Ni6Zn2C (Fm-3m) was studied in DFT-r2SCAN, where its unit cell volume (Z = 4) equals 377.3 Å³. MgNi2O3 (P-3m1) was studied in DFT-PBEsol, where its unit cell volume (6 atoms) equals 54.38 Å³ and its volume per atom equals 9.063 Å³. MoWAl (I4mm) was studied in DFT-PBEsol, where its unit cell volume equals 91.71 Å³ and its number of atoms in the cell equals 6. zinc telluride (F-43m) was studied in PET-OMat-S+D3(BJ) (machine-learned potential), where its unit cell volume equals 225.6 Å³ and its number of atoms in the cell equals 8. Ta5Rh (Cmmm) was studied in DFT-PBEsol, where its unit cell volume equals 202.2 Å³ and its number of formula units Z equals 2. Within r2SCAN+SOC, BaBi2 (P2_1/m) is found to have a unit cell volume (6 atoms) of 231.2 Å³. Within DFT-r2SCAN, Ti3Mn8Al5 (I4/mmm) is found to have a unit cell volume of 455.0 Å³, a number of formula units Z of 2 and a volume per atom of 14.22 Å³. KAg2RhF6 (R-3) was studied in DFT-r2SCAN, where its unit cell volume (hexagonal axes, Z = 3) equals 465.3 Å³ and its volume per atom equals 15.51 Å³. Within DFT-PBEsol, Au3AgBi2 (I4/mmm) is found to have a unit cell volume of 278.9 Å³ and a number of atoms in the cell of 12. BiSbTe3 (R3m) was studied in DFT-PBEsol (remark: doubtful: it relaxed to a cell whose proportions differ from the given one's by over 8%), where its unit cell volume (hexagonal axes) equals 469.0 Å³, its number of formula units Z equals 3 and its volume per atom equals 31.27 Å³. Within HSEsol, Mg13AlTe7Se7 (R3) is found to have a unit cell volume (hexagonal axes, Z = 6) of 4882 Å³. Within PET-OMAD-S (machine-learned potential), Rb3TaO8 (I-42m) is found to have a unit cell volume of 396.4 Å³ and a number of formula units Z of 2. Zn2GeSiAs4 (I-4) was studied in DFT-PBEsol, where its unit cell volume equals 350.5 Å³ and its number of formula units Z equals 2. LiIn2PSe2 (I-4m2) was studied in DFT-HSE06, where its unit cell volume (12 atoms) equals 312.4 Å³. WMoC2 (Pmm2) was studied in MACE-MPA-0 (machine-learned potential), where its unit cell volume equals 41.12 Å³ and its number of formula units Z equals 1. KB3S5 (P1) was studied in BEEF-vdW, where its unit cell volume equals 193.9 Å³ and its number of formula units Z equals 1. Within r2SCAN+D3(BJ), In2Al5P3Sb4 (R3m) is found to have a unit cell volume (hexagonal axes) of 1115 Å³ and a number of atoms in the cell of 42. Hf4ZrIr5 (P4/mmm) was studied in PET-OMat-S (machine-learned potential), where its unit cell volume equals 175.8 Å³ and its number of formula units Z equals 1. Within DFT-PBEsol, Ti4Pt4Si3Ge (P-43m) is found to have a unit cell volume of 201.2 Å³ and a number of formula units Z of 1. Within DFT-PBEsol, MgAl2GeN4 (I-42m) is found to have a unit cell volume (Z = 2) of 177.6 Å³. CdMg6Se3Te4 (R3m) was studied in PET-OMat-S (machine-learned potential), where its unit cell volume (hexagonal axes) equals 1320 Å³ and its number of atoms in the cell equals 42. YLuSi2O7 (C2) was studied in DFT-PBEsol, where its unit cell volume (Z = 2) equals 277.6 Å³ and its volume per atom equals 12.62 Å³. Within r2SCAN+rVV10, Tl6Ca2O5 (C2/m) is found to have a unit cell volume of 509.3 Å³ and a number of atoms in the cell of 26. BiSbSTe2 (R3m) was studied in PBE+D3(BJ), where its unit cell volume (hexagonal axes) equals 440.8 Å³ and its number of atoms in the cell equals 15.